In experiments on Mg1 O1 (Fm-3m), the linear thermal expansion coefficient is 13.5 10⁻⁶/K (average) and the standard entropy is 26.94 J/(mol K) (298.15 K). In experiments on Mg1 O1 (periclase, Fm-3m), the heat capacity is 37.15 J/(mol K) (298 K). In experiments on Mg1 O1 (phase not stated), the Grüneisen parameter is 1.54 (thermal Grüneisen parameter). PET-OMAD-S (machine-learned potential) gives orthorhombic Mg1 O1 (Cmc21) a mean linear thermal expansion coefficient at 300 K of 4.625 10⁻⁶/K, a mean Grüneisen parameter at 300 K of 0.584, a heat capacity at constant pressure at 300 K of 36.86 J/(mol K) and an entropy at 298.15 K of 30.70 J/(mol K).